First-principles data

Calculations on Al3BN4 (Cmc21) with PBE yield a cell volume of 299.1 Å³, a number of formula units Z of 4 and a volume per atom of 9.348 Å³.